Calculated properties

r²SCAN predicts that Ba6Sr2Ir (Immm, #71) has a nearest neighbours (Ba–Ir) of 3.04 Å and a nearest neighbours (Ba–Sr) of 4.49 Å.
RPBE gives the (001) surface plane of Mg2Ti3Pd19Au4 (C2/m, #12) (slab: large) an adsorption energy of H by RPBE of -0.19 eV, an adsorption energy of OH by RPBE of 1.18 eV and an adsorption energy of H less that of OH by RPBE of -1.36 eV.
r2SCAN+rVV10 predicts that Na5AuSe12 (P21, #4) has a mean electron mass of 2.30 m_e.
r²SCAN gives NiTi2V2N3 (Cmcm) a net moment of 0.00 μB/atom.